Computed values

Ta2P3Se8 (Pbam)
functional: r²SCAN+rVV10
mean Bader atomic volume of tantalum: 12.6 Å³
mean Bader atomic volume of phosphorus: 17.5 Å³
mean Bader atomic volume of selenium: 28.0 Å³

K2ScUSe4 (P2/m)
functional: r²SCAN+rVV10
mean Bader atomic volume of potassium: 21.2 Å³
mean Bader atomic volume of scandium: 11.5 Å³
mean Bader atomic volume of uranium: 22.2 Å³
mean Bader atomic volume of selenium: 37.0 Å³